1. rhombohedral Ag3Au3Sb2 [R3m, no. 160]: PET-OMat-S (machine-learned potential) cell volume (hexagonal axes) 482.1 Å³, number of formula units Z 3